Calculated properties

Crystal  Symmetry  Functional  Result
LuCl3  R-3  r2SCAN+rVV10 shifted to the HSE06 gap  long-wavelength index of refraction 1.76; electronic dielectric constant 3.10; 589 nm refractive index 1.79; optical birefringence (λ → ∞) 0.028; optical anisotropy Δn (589 nm) 0.030; Abbe number V_d 42
bismuth scandium oxide (BiScO3)  R3c, No. 161  r2SCAN shifted to the HSE06 gap + spin-orbit coupling  long-wavelength index of refraction 2.33; electronic dielectric constant 5.42; 589 nm refractive index 2.43; optical birefringence (λ → ∞) 0.062; optical anisotropy Δn (589 nm) 0.080; Abbe number V_d 18
CdLiFrPo2  I-4m2, No. 119  r2SCAN shifted to the HSE06 gap + spin-orbit coupling  long-wavelength index of refraction 2.82; electronic dielectric constant 7.95; 589 nm refractive index 3.11; optical birefringence (λ → ∞) 0.038; optical anisotropy Δn (589 nm) 0.273; direct-transition absorption onset at α = 1 × 10⁴ cm⁻¹ 0.72 eV
RhBiLi4O6  C2, No. 5  r2SCAN shifted to the HSE06 gap  long-wavelength index of refraction 2.33; electronic dielectric constant 5.44; 589 nm refractive index 2.63; optical birefringence (λ → ∞) 0.376; optical anisotropy Δn (589 nm) 0.681; direct-transition absorption onset at α = 1 × 10⁴ cm⁻¹ 2.51 eV
PaNaCsBr6  P-31c, No. 163  r2SCAN+rVV10 shifted to the HSE06 gap  long-wavelength index of refraction 1.64; electronic dielectric constant 2.68; 589 nm refractive index 1.66; optical birefringence (λ → ∞) 0.000; optical anisotropy Δn (589 nm) 0.000; Abbe number V_d 39
Na4MoO2N2  P-1  r2SCAN shifted to the HSE06 gap  long-wavelength index of refraction 1.91; electronic dielectric constant 3.64; 589 nm refractive index 1.97; optical birefringence (λ → ∞) 0.253; optical anisotropy Δn (589 nm) 0.299; Abbe number V_d 19
CuLiKBr4  P-1, No. 2  r2SCAN+rVV10 shifted to the HSE06 gap  long-wavelength index of refraction 1.87; electronic dielectric constant 3.50; 589 nm refractive index 2.36; optical birefringence (λ → ∞) 0.238; optical anisotropy Δn (589 nm) 0.919; direct-transition absorption onset at α = 1 × 10⁴ cm⁻¹ 2.09 eV
MgBi2Se4  R-3m, No. 166  r2SCAN shifted to the HSE06 gap + spin-orbit coupling  long-wavelength index of refraction 3.78; electronic dielectric constant 14.3; 589 nm refractive index 4.40; optical birefringence (λ → ∞) 0.208; optical anisotropy Δn (589 nm) 0.212; direct-transition absorption onset at α = 1 × 10⁴ cm⁻¹ 0.75 eV
La4O4ICl3  P4mm, No. 99  r2SCAN shifted to the HSE06 gap + spin-orbit coupling  long-wavelength index of refraction 2.02; electronic dielectric constant 4.09; 589 nm refractive index 2.06; optical birefringence (λ → ∞) 0.037; optical anisotropy Δn (589 nm) 0.039; Abbe number V_d 36
BiK2Cs4P  P-6m2, No. 187  r2SCAN shifted to the HSE06 gap + spin-orbit coupling  long-wavelength index of refraction 2.76; electronic dielectric constant 7.64; 589 nm refractive index 2.00; optical birefringence (λ → ∞) 0.071; optical anisotropy Δn (589 nm) 0.336; direct-transition absorption onset at α = 1 × 10⁴ cm⁻¹ 0.71 eV
CuLi4TeO6  C2, No. 5  r2SCAN shifted to the HSE06 gap  long-wavelength index of refraction 1.79; electronic dielectric constant 3.21; 589 nm refractive index 1.81; optical birefringence (λ → ∞) 0.090; optical anisotropy Δn (589 nm) 0.102; Abbe number V_d 45
EuSeO3Cl  Pnma, No. 62  r2SCAN shifted to the HSE06 gap  long-wavelength index of refraction 1.85; electronic dielectric constant 3.41; 589 nm refractive index 1.96; optical birefringence (λ → ∞) 0.119; optical anisotropy Δn (589 nm) 0.146; direct-transition absorption onset at α = 1 × 10⁴ cm⁻¹ 2.73 eV
PaSn2Br8  C2/m  r2SCAN+rVV10 shifted to the HSE06 gap  long-wavelength index of refraction 1.99; electronic dielectric constant 3.94; 589 nm refractive index 2.04; optical birefringence (λ → ∞) 0.135; optical anisotropy Δn (589 nm) 0.153; Abbe number V_d 24
Mg3RbCs2H9  R-3m, No. 166  r2SCAN shifted to the HSE06 gap  long-wavelength index of refraction 1.79; electronic dielectric constant 3.21; 589 nm refractive index 1.84; optical birefringence (λ → ∞) 0.005; optical anisotropy Δn (589 nm) 0.006; Abbe number V_d 24
aluminum orthotantalate (AlTaO4)  I4_1/a, No. 88  r2SCAN shifted to the HSE06 gap  long-wavelength index of refraction 2.09; electronic dielectric constant 4.36; 589 nm refractive index 2.13; optical birefringence (λ → ∞) 0.038; optical anisotropy Δn (589 nm) 0.043; Abbe number V_d 39
HgZnTe2  Pmc21  r2SCAN+rVV10 shifted to the HSE06 gap  long-wavelength index of refraction 3.01; electronic dielectric constant 9.07; 589 nm refractive index 3.34; optical birefringence (λ → ∞) 0.043; optical anisotropy Δn (589 nm) 0.043; direct-transition absorption onset at α = 1 × 10⁴ cm⁻¹ 1.12 eV